Simulation summary

[PBE] Al3 As1 O12 P2 [C2, No. 5]: conventional cell volume = 505.5 Å³, number of atoms in the cell = 36, volume per atom = 14.04 Å³
[r2SCAN] C1 K1 O5 Pu1 [P63/mmc, No. 194]: cell volume = 223.2 Å³, number of formula units Z = 2
[SevenNet-l3i5 (machine-learned potential)] BaZrAs2O8 [P-3m1]: unit cell volume = 206.5 Å³, number of formula units Z = 1, volume per atom = 17.21 Å³
[PBEsol] Mg2 Mn2 S3 Te1 [R3m, No. 160]: unit cell volume (hexagonal axes, 24 atoms) = 580.1 Å³
[r²SCAN+U] RbCr3F9 [P6/mmm]: cell volume V (Z = 1) = 186.4 Å³
[r²SCAN+rVV10] Ca2 Se3 Y1 [P-3m1, No. 164]: unit cell volume (Z = 1) = 148.9 Å³
[PBE] marcasite-type RuSb2: volume of the conventional unit cell = 131.3 Å³, number of atoms in the cell = 6
[AM05] MgCaScIn [F-43m]: cell volume (16 atoms) = 395.3 Å³, volume per atom = 24.71 Å³